DFT results

Task: estimate the r²SCAN+rVV10 result for SrIn2Bi2 (P6_3/mmc).
Answer: formation energy relative to the convex hull 0.0 meV per atom, cohesive energy 2.94 eV/atom, total DOS at the Fermi energy 0.03 per eV per atom, bare Sommerfeld coefficient 0.30 mJ/(mol K²), mass density 6.87 g/cc and formation energy E_f calculated with spin–orbit coupling (SOC) -0.461 eV/atom

Q: What does r²SCAN+rVV10 give for KRhP (P4/nmm)?
A: The formation energy relative to the convex hull is 0.0 meV per atom, the cohesive energy is 4.13 eV/atom, the total DOS at the Fermi energy is 0.52 per eV per atom, the bare Sommerfeld coefficient is 3.66 mJ/(mol K²) and the mass density is 3.61 g/cc.

Task: estimate the PBEsol+DMFT result for TiAgIn (C2/m).
Answer: γ_el 14.043 mJ/(mol K²)

Task: estimate the DFT-r2SCAN result for Zn2CrN3 (Cmc2_1).
Answer: S_vib(50 K) 6.6 J/(mol K), S_vib(100 K) 28.2 J/(mol K), S_vib(200 K) 75.0 J/(mol K), S_vib(298 K) 115.2 J/(mol K), S_vib(600 K) 204.0 J/(mol K) and S_vib(1000 K) 276.6 J/(mol K)

Task: estimate the DFT-r2SCAN result for CrPd15Cu4 (P4/mmm).
Answer: formation energy relative to the convex hull 4 meV per atom, cohesive energy 4.11 eV/atom, total DOS at the Fermi energy 1.18 per eV per atom, bare Sommerfeld coefficient 55.4 mJ/(mol K²) and mass density 11.09 g/cc

Q: What does r²SCAN, quasi-harmonic to first order, at constant pressure, with the electrons' part, if any give for LuAP (lutetium orthoaluminate) (LuAlO3)?
A: The C_P (r²SCAN, T = 300 K) is 91.5 J/(mol K).

Q: What does DFT-r2SCAN give for V5Al2H2 (C2/m)?
A: The cohesive energy is 4.16 eV/atom, the total DOS at the Fermi energy is 0.54 per eV per atom, the bare Sommerfeld coefficient is 11.52 mJ/(mol K²) and the mass density is 4.96 g/cc.

Q: What does DFT-r2SCAN give for La2Pd9Au (P4/mmm)?
A: The formation energy relative to the convex hull is 74 meV per atom, the cohesive energy is 4.56 eV/atom, the total DOS at the Fermi energy is 0.60 per eV per atom, the bare Sommerfeld coefficient is 17.0 mJ/(mol K²), the mass density is 11.29 g/cc and the formation energy E_f calculated with spin–orbit coupling (SOC) is -0.543 eV/atom.